Simulation summary

HSE06 gives the Te–F complex (Te$_{\mathrm{Si}}$–F$_{\mathrm{i}}$) in diamond cubic Si a (+/0) charge transition level above the VBM of 1.12 eV and a donor ionization energy (+/0) of 0.02 eV.

HSE06 predicts that interstitial Li in amorphous HfO2 (mean over sites) (remark: this method failed its lab check; a learned potential made the glass; the carrier often lies away from the defect) has a (+/0) charge transition level above the VBM of 4.90 eV and a donor ionization energy (+/0) of 0.76 eV.

r2SCAN with HSE06 band edges gives an Er-on-vanadium substitution in VAlO$_{4}$ (space group No. 2) (crystallographic site 2i, (x, y, z) = (0.2, 0.1, 0.84)) (remark: 4f levels left out) a (-/2-) charge transition level above the VBM of 2.71 eV and a (-/2-) charge transition level below the CBM of 2.01 eV.

DD-RSH-CAM predicts that a Si-on-P substitution in NaP$_{15}$ (space group No. 2) (crystallographic site 2i, (x, y, z) = (0.34, 0.69, 0.93)) has a (+/0) charge transition level above the VBM of 0.62 eV, a donor ionization energy (+/0) of 1.57 eV, an acceptor ionization energy (0/-) of 1.03 eV and a (0/-) charge transition level below the CBM of 1.16 eV.

HSE06 gives a F-on-S substitution in Bi$_{2}$La$_{4}$S$_{9}$ (space group No. 62) (Wyckoff site 4c, atomic coordinates 0.5, 0.25, 0.61) a (+/-) charge transition level above the VBM of 1.26 eV and a (+/-) charge transition level below the CBM of 0.45 eV.

r2SCAN with HSE06 band edges predicts that a F-site vacancy in PdRb$_{2}$F$_{6}$ (space group No. 225) has an acceptor ionization energy (0/-) of 4.33 eV and a (0/-) charge transition level below the CBM of 0.28 eV.

r2SCAN with HSE06 band edges predicts that the H interstitial in Zn$_{2}$SrAs$_{2}$ (space group No. 164) has a (+/-) charge transition level above the VBM of 0.41 eV and a (+/-) charge transition level below the CBM of 0.73 eV.

HSE06 gives a C-on-N substitution in phenacite-type Ge$_{3}$N$_{4}$ (6h site at (0.33, 0.3, 0.25)) an acceptor ionization energy (0/-) of 1.83 eV and a (0/-) charge transition level below the CBM of 1.87 eV.

HSE06 gives a Ni-on-Zn substitution in ZnBaPF (space group No. 129) an acceptor ionization energy (0/-) of 0.79 eV and a (0/-) charge transition level below the CBM of 0.44 eV.

r2SCAN with HSE06 band edges predicts that a P-on-Si antisite defect in chalcopyrite MgSiP$_{2}$ (remark: further charges may be stable) has a (+/-) charge transition level above the VBM of 1.95 eV and a (+/-) charge transition level below the CBM of 0.05 eV.

HSE06 predicts that W on Nb's site in Mg3Nb2O8 (space group Cmce) (remark: further charges may be stable) has a (+/0) charge transition level above the VBM of 4.35 eV, a donor ionization energy (+/0) of 1.76 eV, an acceptor ionization energy (0/-) of 5.28 eV, a (0/-) charge transition level below the CBM of 0.84 eV, a (-/3-) charge transition level above the VBM of 5.82 eV and a (-/3-) charge transition level below the CBM of 0.30 eV.

r2SCAN+rVV10 with HSE06 band edges gives a Li-on-Mg substitution in MgN$_{2}$H$_{6}$Cl$_{2}$ (space group No. 12) (remark: The perfect crystal gains by a distortion that a defect or a carrier set off in another calculation, so it is probably unstable at 0 K, and these numbers are for the undistorted form) an acceptor ionization energy (0/-) of 1.09 eV and a (0/-) charge transition level below the CBM of 5.28 eV.

r2SCAN with HSE06 band edges gives Ba vacancy in Ba3MgTa2O9 (space group P-3m1) (site 2d at 1/3 2/3 0.34) (remark: further charges may be stable) a (2+/-) charge transition level above the VBM of 0.35 eV, a (2+/-) charge transition level below the CBM of 4.50 eV, a (-/2-) charge transition level above the VBM of 0.88 eV and a (-/2-) charge transition level below the CBM of 3.98 eV.

HSE06 predicts that a Nb-on-Li antisite defect in cation-ordered rock-salt NbLi$_{3}$O$_{4}$ has a (2-/3-) charge transition level above the VBM of 5.19 eV, a (2-/3-) charge transition level below the CBM of 0.46 eV, a (3-/4-) charge transition level above the VBM of 5.49 eV and a (3-/4-) charge transition level below the CBM of 0.15 eV.

r2SCAN with HSE06 band edges predicts that the H interstitial in IrSbAs (space group No. 14) has a (+/-) charge transition level above the VBM of 1.11 eV and a (+/-) charge transition level below the CBM of 0.16 eV.

DD-RSH-CAM gives an O-site vacancy in NbLi$_{7}$O$_{6}$ (space group No. 146) (remark: The perfect crystal gains by a distortion that a defect or a carrier set off in another calculation, so it is probably unstable at 0 K, and these numbers are for the undistorted form) a (2+/+) charge transition level above the VBM of 4.63 eV, a (2+/+) charge transition level below the CBM of 2.64 eV, a (+/0) charge transition level above the VBM of 5.36 eV, a donor ionization energy (+/0) of 1.91 eV, an acceptor ionization energy (0/-) of 5.70 eV and a (0/-) charge transition level below the CBM of 1.57 eV.

HSE06 gives Br on Se's site in HfSe3 (space group P21/m) (site 2e at 0.74 0.25 0.45) (remark: further charges may be stable) a (+/0) charge transition level above the VBM of 0.90 eV and a donor ionization energy (+/0) of 0.04 eV.

r2SCAN+rVV10 with HSE06 band edges predicts that a Se interstitial in BaB$_{2}$Se$_{4}$ (space group No. 66) has a (2+/0) charge transition level above the VBM of 0.60 eV, a (2+/0) charge transition level below the CBM of 1.94 eV, an acceptor ionization energy (0/-) of 2.28 eV and a (0/-) charge transition level below the CBM of 0.26 eV.

HSE06 gives In on Cd's site in CdZn4Se5 (space group R3m) a (+/0) charge transition level above the VBM of 1.89 eV and a donor ionization energy (+/0) of 0.02 eV.

HSE06 gives a S-site vacancy in SmCsSiS$_{4}$ (space group No. 19) (at (0.11, 0.25, 0.85), Wyckoff 4a) (remark: 4f levels left out) a (2+/+) charge transition level above the VBM of 1.44 eV, a (2+/+) charge transition level below the CBM of 2.38 eV, a (+/0) charge transition level above the VBM of 1.50 eV and a donor ionization energy (+/0) of 2.32 eV.

HSE06 gives interstitial Ge in Zr3GeO8 (space group I-42m) a (2-/4-) charge transition level above the VBM of 5.11 eV and a (2-/4-) charge transition level below the CBM of 0.61 eV.

HSE06 gives Zr on La's site in BaLaAuSeS2 (space group Cmcm) (remark: further charges may be stable) a (+/0) charge transition level above the VBM of 1.91 eV and a donor ionization energy (+/0) of 0.52 eV.

HSE06 gives a Ca-on-Na substitution in O3-RhNaO$_{2}$ (space group No. 166) (remark: further charges may be stable) a (+/0) charge transition level above the VBM of 2.52 eV and a donor ionization energy (+/0) of 0.69 eV.

DD-RSH-CAM gives Li on Zn's site in ZnBe2Se3 (space group Cc) an acceptor ionization energy (0/-) of 0.10 eV and a (0/-) charge transition level below the CBM of 3.88 eV.